MACE-MPA-0 (machine-learned potential) run on trigonal MnFe (P-3m1, trigonal) finished: unit cell volume (6 atoms) = 66.47 Å³
GGA-PBEsol run on Nb2AlC MAX phase (P63/mmc) finished: unit cell volume (Z = 2) = 114.3 Å³
r²SCAN run on W4MoN5 (Cm) finished: unit cell volume (20 atoms) = 204.8 Å³
vdW-DF3-opt2 run on tetragonal ordered Cs0.5Rb0.5HBr2 (I422, tetragonal) finished: unit cell volume = 505.5 Å³, number of atoms in the cell = 16, volume per atom = 31.59 Å³
rVV10 run on Sn3Se4Te2 (P3m1) finished: unit cell volume (9 atoms) = 260.5 Å³, volume per atom = 28.94 Å³
SevenNet-l3i5 (machine-learned potential) run on tetragonal ThCo2Sn2 (P4/nmm, tetragonal) finished: unit cell volume = 198.1 Å³, number of formula units Z = 2
r²SCAN run on RbCuC2 (P4/mmm) finished: unit cell volume = 99.65 Å³, number of formula units Z = 1, volume per atom = 24.91 Å³
GGA-PBEsol run on tetragonal Ti2VC3 (P4/mmm, tetragonal) finished: unit cell volume (12 atoms) = 113.7 Å³
HSE run on alpha-B (R-3m) finished: unit cell volume (hexagonal axes) = 257.4 Å³, number of atoms in the cell = 36
GGA-PBEsol run on tetragonal Ba3PdO4 (I4/mmm, tetragonal) finished: unit cell volume (16 atoms) = 286.1 Å³
MACE-MPA-0 (machine-learned potential) run on hexagonal Cs3AuO (P6_3/mmc, hexagonal) finished: unit cell volume = 393.3 Å³, number of formula units Z = 2
GGA-PBE run on pyrite-type AuSb2 finished: unit cell volume = 312.0 Å³, number of atoms in the cell = 12, volume per atom = 26.00 Å³